Computed values

When rhombohedral BaTiO3 is calculated with BEEF-vdW, the volume of the unit cell (hexagonal axes) is 203.8 Å³ and the number of atoms in the cell is 15.
When NaLiCuF6 in P-31c is calculated with r²SCAN, the volume of the conventional unit cell is 209.0 Å³ and the number of atoms in the cell is 18.